When a neutral missing N atom (VN) in Zr8C3N4 in C2/m is calculated with r²SCAN, the change of the net moment by a vacancy is 0.00 μB.